Simulation summary

Task: estimate the DFT (PBEsol) result for MnPt5 (Cmmm).
Answer: bulk resistivity at room temperature 11.0 μΩ·cm

Q: What does r2SCAN meta-GGA give for SnIr3Te5 (P2/m)?
A: The EFG tensor eigenvalue V_zz for Sn is 27.9 ×10²¹ V/m² and the asymmetry parameter of the electric field gradient at Sn is 0.10.